First-principles data

crystal & symmetry & functional & result \\
\hline
Mo4 Re2 Se8 Ti1 & P-1, No. 2 & DFT (r2SCAN) & unit cell volume (Z = 1) 314.5 Å³; volume per atom 20.97 Å³ \\
Al4 As2 P1 Sb1 & I-4, No. 82 & GFN1-xTB (tight binding) & volume of the unit cell 357.3 Å³; number of formula units Z 2 \\
Ge3 Si5 & Cm, No. 8 & DFT-LDA & cell volume V 324.9 Å³; number of formula units Z 2; volume per atom 20.30 Å³ \\
4H-Ge & P63/mmc & DFT-LDA & unit cell volume (8 atoms) 174.4 Å³ \\